Simulation summary

We ran PBE on LuPt3 in P63/mmc and found that its magnetic moment is 0.00 μB/atom.
When collinsite (Ca2Mg(PO4)2·2H2O) is calculated with HSE06, the magnetic moment is 0.00 μB/atom.
We ran r2SCAN on Y3Sb5O12 in I-43m and found that its magnetic moment is 0.00 μB/atom.
We ran r2SCAN on intermetallic Ho6Ir2Cd in P-6 (remark: 4f moments left out; the magnetic order is undecided) and found that its magnetic moment is 0.06 μB/atom.
When Ni2V4O13 (nickel vanadium oxide) in C2/m is calculated with r2SCAN+U, the magnetic moment is 0.00 μB/atom.
We ran r2SCAN on intermetallic LiMg3 in P4/mmm and found that its magnetic moment is 0.00 μB/atom.
We ran r2SCAN on intermetallic VFeCo in I4mm and found that its magnetic moment is 0.97 μB/atom.
When As2O2S in P21212 is calculated with r2SCAN+rVV10, the magnetic moment is 0.00 μB/atom.